First-principles data

Within r2SCAN meta-GGA, Na2LaCeSn2 (P-6m2) is found to have a shortest Ce–Sn distance of 3.23 Å, a shortest La–Sn distance of 3.23 Å and a shortest Na–Na distance of 3.30 Å.
Ba₄UTi₃O₁₂ (#139) was studied in r2SCAN+U, where its shortest Ti–O distance equals 1.96 Å, its shortest U–O distance equals 2.12 Å and its shortest Ba–O distance equals 2.90 Å.
lanthanum scandium oxide (#167) was studied in r2SCAN meta-GGA, where its shortest Sc–O distance equals 2.09 Å and its shortest La–O distance equals 2.36 Å.
In₄B₆O₁₅ (#146) was studied in r2SCAN meta-GGA, where its shortest B–O distance equals 1.36 Å and its shortest In–O distance equals 2.08 Å.
PtAt2Br2 (Cmmm) was studied in r2SCAN+rVV10, where its shortest Pt–Br distance equals 2.49 Å and its shortest Pt–At distance equals 2.77 Å.
Within r2SCAN meta-GGA, TiTcBe₄ (#216) is found to have a shortest Be–Be distance of 2.19 Å, a shortest Tc–Be distance of 2.59 Å and a shortest Ti–Be distance of 2.60 Å.
Within r2SCAN+rVV10, arsenious sulfide (#12) is found to have a shortest As–S distance of 2.28 Å.
Within r2SCAN+rVV10, PtVTe4 (P2/m) is found to have a shortest Pt–Te distance of 2.68 Å and a shortest V–Te distance of 2.73 Å.
Sr3TeO6 (P21/c) was studied in r2SCAN meta-GGA, where its shortest Te–O distance equals 1.93 Å and its shortest Sr–O distance equals 2.41 Å.
Within r2SCAN meta-GGA, TiNbGaAl (Pmmm) is found to have a shortest Ga–Al distance of 2.80 Å and a shortest Ti–Nb distance of 2.80 Å.
K2NaUBr6 (P21/c) was studied in r2SCAN+U, where its shortest U–Br distance equals 2.92 Å, its shortest Na–Br distance equals 2.95 Å and its shortest K–Br distance equals 3.30 Å.
Within r2SCAN meta-GGA, Sc6CrO12 (R-3) is found to have a shortest Cr–O distance of 1.84 Å and a shortest Sc–O distance of 2.02 Å.
La₃MnCo₈ (#160) was studied in r2SCAN meta-GGA, where its shortest Co–Co distance equals 2.45 Å, its shortest Mn–Co distance equals 2.86 Å and its shortest La–Co distance equals 2.93 Å.
CsSbPoO₆ (#74) was studied in r2SCAN meta-GGA, where its shortest Sb–O distance equals 1.95 Å, its shortest Po–O distance equals 2.03 Å and its shortest Cs–O distance equals 3.16 Å.
SrCa₂Fe₆As₆ (#12) was studied in r2SCAN meta-GGA, where its shortest Fe–As distance equals 2.42 Å, its shortest Ca–As distance equals 3.18 Å and its shortest Sr–As distance equals 3.20 Å.
Nb₃CSe₃ (#11) was studied in r2SCAN meta-GGA, where its shortest Nb–C distance equals 2.18 Å and its shortest Nb–Se distance equals 2.56 Å.